MnO (manganese oxide) (space group No. 119) was studied in SevenNet-0 (machine-learned potential) (remark: doubtful: it relaxed to a cell whose proportions differ from the given one's by over 8%), where its unit cell volume equals 56.80 Å³ and its number of formula units Z equals 2.
Within SOGGA, Ta3In (space group P4/mmm) is found to have a unit cell volume (4 atoms) of 72.97 Å³.